First-principles data

Q: What does HSE give for YPaC2 in R-3m, no. 166?
A: The theoretical electronic band gap is 0.00 eV.

Task: estimate the r²SCAN result for Y3Ni2Si4 in C2/m, no. 12.
Answer: mass density 5.17 g/cm³

Q: What does r2SCAN+rVV10 give for Bi3InS6 in P21/m, no. 11?
A: The 44 component of the elastic stiffness tensor in Voigt notation is 32.6 GPa, the 55 component of the elastic stiffness tensor in Voigt notation is 16.0 GPa, the 66 component of the elastic stiffness tensor in Voigt notation is 20.2 GPa, the 15 component of the elastic stiffness tensor in Voigt notation is 1.0 GPa, the 25 component of the elastic stiffness tensor in Voigt notation is 1.0 GPa and the 35 component of the elastic stiffness tensor in Voigt notation is -3.2 GPa.

Task: estimate the HSE result for V4Mo in R-3m, no. 166 (at 16 GPa) (remark: doubtful: the k-mesh, or the interpolation on it, may be too coarse; without LO-TO splitting).
Answer: top zone-centre optical mode 302 cm⁻¹

Q: What does HSE give for sulfur substituting for oxygen (site 4 of 4) in CsBiNb2O7 in Pmc21, no. 26 (doped with 3.57% sulfur)?
A: The a-axis lattice constant is 11.56 Å, the b is 5.520 Å, the lattice constant c is 5.615 Å, the average distance from the dopant site to its 2 nearest neighbors is 2.379 Å and the relative change in volume per atom is 3.671 %.

Q: What does r2SCAN+rVV10 give for RbYTiS4 in P21/m, no. 11?
A: The electron effective mass along [010] is 1.1 m_0, the electron effective mass in a direction tilted 6 degrees from the perpendicular to the ab plane is 5.6 m_0 and the electron effective mass along a direction 6° from [100] is 6.4 m_0.

Q: What does r²SCAN give for NiRh4Pt3 in I4/mmm, no. 139?
A: The net spin moment is 0.50 μ_B/atom.

Q: What does r2SCAN+U give for 6H-A phase of Ba3NiSb2O9 (at T = 300 K)?
A: The lattice thermal conductivity (κ_l) along [100] is 2.4 W/(m K), the lattice thermal conductivity along [010] is 2.4 W/(m K) and the lattice thermal conductivity along the c axis is 2.6 W/(m K).

Q: What does r2SCAN+rVV10 give for Nb16.2Ti8.6La7O68.2 glass (remark: a learned potential made the glass)?
A: The c_v (harmonic, 100 K) is 0.199 J/g·K, the c_v (harmonic, 150 K) is 0.298 J/g·K, the c_v (harmonic, 200 K) is 0.374 J/g·K, the c_v (harmonic, 250 K) is 0.430 J/g·K, the c_v (harmonic, 300 K) is 0.472 J/g·K and the c_v (harmonic, 400 K) is 0.526 J/g·K.

Q: What does r²SCAN give for MgCuGa2 in R3m, no. 160?
A: The real relative permittivity (n² − k²) at 633 nm is -11 and the ε″(633 nm) is 28.

Task: estimate the Boltzmann equation in r2SCAN result for LiCu2SbS4 in I-42m, no. 121.
Answer: highest-to-lowest directional ratio of lattice thermal conductivity κ_l at 300 K obtained by solving the BTE with r2SCAN force constants 1.08, lattice contribution to the thermal conductivity along the least conducting axis at 300 K, calculated by solving the BTE with the r²SCAN functional 4.66 W/(m K), mean relative phonon linewidth at 300 K (r2SCAN) 3.6 % and mean κ_lat at T = 300 K obtained by solving the phonon Boltzmann equation with r2SCAN force constants 4.79 W/(m K)

Task: estimate the GGA-PBEsol result for CsCl-type TiIr (at 8 GPa).
Answer: reflectance R at λ = 589 nm 43.18 %, imaginary part of the refractive index at 589 nm 2.160 and n(193 nm) 1.081

Task: estimate the r²SCAN result for Ti2InN MAX phase (remark: without LO-TO splitting).
Answer: top zone-centre optical mode 576 cm⁻¹

Q: What does r2SCAN+rVV10 give for Na3GaSe3 in P21/c, no. 14?
A: The hole effective mass at 28° from the a axis is 1.4 m_0, the hole effective mass at 28° from the normal to the ab plane is 3.4 m_0 and the hole eff. mass (b direction) is 4.5 m_0.

Task: estimate the r²SCAN result for InAlWS6 in P-31c.
Answer: mass density 4.764 g/cm³, mean distance to the closest neighbouring atom 2.404 Å, a-axis lattice constant 6.147 Å, lattice constant c 11.04 Å and average S-site bond length (2 nearest neighbors) 2.374 Å

Task: estimate the r2SCAN+rVV10 result for Tl2CeAg2Te4 in C2/m.
Answer: 44 component of the elastic stiffness tensor in Voigt notation 14.9 GPa, 55 component of the elastic stiffness tensor in Voigt notation 18.3 GPa, 66 component of the elastic stiffness tensor in Voigt notation 21.7 GPa, 15 component of the elastic stiffness tensor in Voigt notation -0.7 GPa, 25 component of the elastic stiffness tensor in Voigt notation 3.5 GPa and 35 component of the elastic stiffness tensor in Voigt notation -4.6 GPa

Task: estimate the r²SCAN result for Pd5Ni4 in Immm, no. 71.
Answer: DOS near E_F (about ±0.2 eV) 0.921 states/eV per atom, near-E_F spin polarization -70.23 % and largest local magnetic moment (spin contribution) 1.010 Bohr magnetons

Q: What does r²SCAN give for a neutral Ta vacancy in M-type GdTaO4 in C2/c (Ta-rich)?
A: The formation energy before relaxation is 19.18 eV and the ΔM_net is 1 Bohr magnetons.

Task: estimate the r²SCAN result for MoZn6 in Fm-3m, no. 225.
Answer: shear modulus G 51.8 GPa, elastic modulus (E) 134 GPa, transverse contraction ratio 0.29, mass density 7.33 g/cm³, modulus of hydrostatic compression 109 GPa and universal anisotropy 1.2

Q: What does r2SCAN+rVV10 with HSE06 band edges give for aluminum substituting for beryllium in Ag2BeSnSe4 in I-4, no. 82 (at the allowed chemical potentials that minimize its formation energy)?
A: The charge-state +1 formation energy (E_F at the VB maximum) is -0.45 eV, the charge-state 0 formation energy (E_F at the VB maximum) is 0.97 eV and the charge-state -1 formation energy (E_F at the VB maximum) is 2.77 eV.

Task: estimate the PET-OMat-S (machine-learned potential) result for Pb4Se3S5 in Cm, no. 8.
Answer: formation enthalpy 0.01 eV per atom

Q: What does DD-r2SCANH with spin-orbit coupling give for RbTaS2 in P63/mmc, no. 194?
A: The minimum direct energy gap less the fundamental gap with the dielectric-dependent hybrid DD-r²SCANH is 0.37 eV.

Task: estimate the r²SCAN result for FePd6Ag3 in P21/m, no. 11.
Answer: density of electronic states at ε_F 0.50 per eV per atom

Q: What does r²SCAN give for a neutral F vacancy in cubic SrF2 in Fm-3m (F-rich)?
A: The formation energy is 6.93 eV.

Task: estimate the r2SCAN+U result for MgNiO2 in R-3m, no. 166 (temperature: 300) (remark: without scattering by spins).
Answer: largest eigenvalue of κ_lat (r2SCAN+U, phonon BTE, T = 300 K) 27.37 W/(m K), r2SCAN+U BTE mean phonon thermal conductivity at 300 K neglecting phonon-isotope scattering 27.38 W/(m K), BTE-calculated LTC along the a axis at 300 K using r2SCAN+U 27.37 W/(m K), b-axis κ_L at 300 K from the phonon BTE with r2SCAN+U 27.37 W/(m K) and lattice thermal conductivity along the c axis at 300 K (BTE, r2SCAN+U) 22.68 W/(m K)

Task: estimate the HISS result for TiCr2Mn in F-43m, no. 216.
Answer: theoretical electronic band gap 0.00 eV

Q: What does GW (G₀W₀@r2SCAN) give for Sc2CF2 in R-3m, no. 166?
A: The theoretical electronic band gap is 2.19 eV.

Task: estimate the r²SCAN result for Y4RuSe3 in Cmmm.
Answer: imaginary dielectric function ε_2 (interband only) at 0.5 eV 17, imaginary dielectric function ε_2 (interband only) at 0.75 eV 8.5, imaginary dielectric function ε_2 (interband only) at 1 eV 3.8, imaginary dielectric function ε_2 (interband only) at 1.25 eV 2.7, imaginary dielectric function ε_2 (interband only) at 1.5 eV 4.2 and imaginary dielectric function ε_2 (interband only) at 2 eV 6.4

Task: estimate the r²SCAN result for Sr5RhAg in P21/m, no. 11.
Answer: average atomic basin volume of strontium from Bader analysis 33.2 Å^3, average atomic basin volume of rhodium from Bader analysis 52.9 Å^3 and average atomic basin volume of silver from Bader analysis 57.6 Å^3

Task: estimate the r²SCAN result for Ga on In's site next to a vacancy of O in bixbyite In2O3 in Ia-3.
Answer: association energy (energy released on pairing) for Ga_In⁰ + V_O²⁺ → (Ga_In–V_O)²⁺ 0.49 eV

Task: estimate the r2SCAN+U result for Fe5Ge3O12 in Fdd2, no. 43.
Answer: energy above the convex hull 29 meV/atom and mass density 5.11 g/cm³

Q: What does r2SCAN+rVV10 with HSE06 band edges give for the CoSi(110) (P213)/Lu2Sn2O7(110) (Fd-3m) interface (remark: this method failed a lab check: a barrier's change between two metals on one substrate)?
A: The electron injection barrier is 0.53 eV and the hole injection barrier is 3.92 eV.